ZrSiS (P4/nmm, no. 129) was studied in rev-vdW-DF2, where its shear modulus (isotropic average) equals 93.9 GPa, its tensile modulus (isotropic) equals 228 GPa, its isotropic transverse contraction ratio equals 0.216, its elastic constant C11 equals 261 GPa, its elastic constant C12 equals 75.0 GPa and its elastic constant C13 equals 78.7 GPa.

Within r2SCAN, NaFePd6 (Fm-3m, no. 225) is found to have a mass density of 10.01 g/cm³, a ΔE vs. competing phases of 77 meV/atom, an atomization energy per atom of 3.87 eV/atom and a DOS at the Fermi level of 0.72 per eV per atom.